{"compound": "silica", "space_group": "P6₃22", "method": "Vashishta (force field)", "unit-cell volume [Å³]": 181.8, "number of formula units Z": 4}